Computed values

We ran DFT-r2SCAN on GaPdRhSc (I-4m2, tetragonal) and found that its ΔE_hull is 30 meV atom⁻¹, its cohesive energy (E_coh) is 5.03 eV/atom, its Fermi-level density of states is 0.29 per eV per atom, its γ_band is 2.76 mJ/(mol K²) and its ρ_calc is 8.79 g/cc.
When Sc3Ni7B2 (R-3m) is calculated with DFT-r2SCAN, the ΔE_hull is 7 meV atom⁻¹, the cohesive energy (E_coh) is 5.30 eV/atom, the Fermi-level density of states is 0.60 per eV per atom, the γ_band is 16.8 mJ/(mol K²) and the ρ_calc is 6.59 g/cc.
When SnGaSc4C2 (P-6m2, hexagonal) is calculated with DFT-r2SCAN, the ΔE_hull is 48 meV atom⁻¹, the cohesive energy (E_coh) is 5.39 eV/atom, the Fermi-level density of states is 0.16 per eV per atom, the γ_band is 2.96 mJ/(mol K²), the ρ_calc is 4.60 g/cc and the spin-orbit-corrected formation energy per atom is -0.712 eV/atom.
We ran DFT-r2SCAN on LuNi5Sn (Pnma) and found that its ΔE_hull is 0.0 meV atom⁻¹, its cohesive energy (E_coh) is 4.74 eV/atom, its Fermi-level density of states is 0.81 per eV per atom, its γ_band is 13.44 mJ/(mol K²), its ρ_calc is 10.18 g/cc and its spin-orbit-corrected formation energy per atom is -0.332 eV/atom.
We ran DFT-r2SCAN on ReNbCe2N6 (P21/c, monoclinic) and found that its ΔE_hull is 31 meV atom⁻¹, its cohesive energy (E_coh) is 6.24 eV/atom, its Fermi-level density of states is 0.53 per eV per atom, its γ_band is 12.5 mJ/(mol K²), its ρ_calc is 8.72 g/cc and its spin-orbit-corrected formation energy per atom is -1.177 eV/atom.
When IrFe2Zr6 (Immm, orthorhombic) is calculated with DFT-r2SCAN, the ΔE_hull is 105 meV atom⁻¹, the cohesive energy (E_coh) is 5.84 eV/atom, the Fermi-level density of states is 0.82 per eV per atom, the γ_band is 17.37 mJ/(mol K²), the ρ_calc is 8.18 g/cc and the spin-orbit-corrected formation energy per atom is -0.218 eV/atom.
When La2Pd2GeBi (P-6m2, hexagonal) is calculated with DFT-r2SCAN, the ΔE_hull is 81 meV atom⁻¹, the cohesive energy (E_coh) is 4.68 eV/atom, the Fermi-level density of states is 0.58 per eV per atom, the γ_band is 8.16 mJ/(mol K²), the ρ_calc is 8.48 g/cc and the spin-orbit-corrected formation energy per atom is -0.967 eV/atom.
We ran DFT-r2SCAN on VDyB4 (Pbam, orthorhombic) and found that its ΔE_hull is 0.0 meV atom⁻¹, its Fermi-level density of states is 0.17 per eV per atom, its γ_band is 2.46 mJ/(mol K²) and its ρ_calc is 7.13 g/cc.
When Co3Y2Ge5 (Ibam, orthorhombic) is calculated with DFT-r2SCAN, the ΔE_hull is 0.0 meV atom⁻¹, the cohesive energy (E_coh) is 4.71 eV/atom, the Fermi-level density of states is 0.47 per eV per atom, the γ_band is 11.1 mJ/(mol K²) and the ρ_calc is 7.40 g/cc.
When Zr3Fe3GaGe2 (P-62m) is calculated with DFT-r2SCAN, the ΔE_hull is 51 meV atom⁻¹, the cohesive energy (E_coh) is 5.16 eV/atom, the Fermi-level density of states is 0.70 per eV per atom, the γ_band is 14.85 mJ/(mol K²) and the ρ_calc is 7.40 g/cc.
We ran DFT-r2SCAN on Mn2TiV3P6O24 (R3, rhombohedral) and found that its ΔE_hull is 3 meV atom⁻¹, its cohesive energy (E_coh) is 5.69 eV/atom, its Fermi-level density of states is 0.20 per eV per atom, its γ_band is 16.9 mJ/(mol K²) and its ρ_calc is 3.33 g/cc.
We ran DFT-r2SCAN on Ga4CoMg (Pmma, orthorhombic) and found that its ΔE_hull is 21 meV atom⁻¹, its cohesive energy (E_coh) is 3.13 eV/atom, its Fermi-level density of states is 0.20 per eV per atom, its γ_band is 2.82 mJ/(mol K²) and its ρ_calc is 6.35 g/cc.